Simulation summary

According to r²SCAN+rVV10, SrCaSb2As2 [Pm, No. 6] has a permittivity at 633 nm (ε1) of -7.6 and a permittivity at 633 nm (ε2) of 14.
At the r²SCAN level, Nb2NiPd [P4/mmm] shows a permittivity at 633 nm (ε1) of -12 and a permittivity at 633 nm (ε2) of 21.
According to r²SCAN, Zr10In3Bi3 [P-62m, No. 189] has a permittivity at 633 nm (ε1) of 3.4 and a permittivity at 633 nm (ε2) of 21.
At the r²SCAN level, Y4GeAs3 [Pm-3m] shows a permittivity at 633 nm (ε1) of 4.3 and a permittivity at 633 nm (ε2) of 8.0.
At the r²SCAN level, YPt4Al [Cmmm, No. 65] shows a permittivity at 633 nm (ε1) of -5.2 and a permittivity at 633 nm (ε2) of 20.
According to r²SCAN, AuBe12 [I4/mmm] has a permittivity at 633 nm (ε1) of 4.0 and a permittivity at 633 nm (ε2) of 15.
At the r²SCAN+rVV10 level, LaY2Se3 [P-3m1, No. 164] shows a permittivity at 633 nm (ε1) of -4.0 and a permittivity at 633 nm (ε2) of 2.9.
At the r²SCAN level, MgPt2Al2 [Pmmn, No. 59] shows a permittivity at 633 nm (ε1) of -11 and a permittivity at 633 nm (ε2) of 10.
According to r²SCAN, La3MgIr2 [Ibam, No. 72] has a permittivity at 633 nm (ε1) of -3.0 and a permittivity at 633 nm (ε2) of 11.
According to r²SCAN, TaNb4Ga3 [I4/mcm, No. 140] has a permittivity at 633 nm (ε1) of 6.3 and a permittivity at 633 nm (ε2) of 23.
At the r²SCAN level, Mg2ZrSn [P4/mmm, No. 123] shows a permittivity at 633 nm (ε1) of 1.8 and a permittivity at 633 nm (ε2) of 16.
At the r²SCAN level, SrPt2SnSb [P21/m, No. 11] shows a permittivity at 633 nm (ε1) of -5.9 and a permittivity at 633 nm (ε2) of 14.
At the r²SCAN level, CoPdAu [P4/nmm, No. 129] shows a permittivity at 633 nm (ε1) of -13 and a permittivity at 633 nm (ε2) of 18.
At the r²SCAN level, NiCuZn2 [Fm-3m] shows a permittivity at 633 nm (ε1) of -7.9 and a permittivity at 633 nm (ε2) of 7.0.
According to r²SCAN, Ni2Cu2Zn [C2/m] has a permittivity at 633 nm (ε1) of -7.5 and a permittivity at 633 nm (ε2) of 18.
At the r²SCAN level, fct CoPt shows a permittivity at 633 nm (ε1) of -6.8 and a permittivity at 633 nm (ε2) of 29.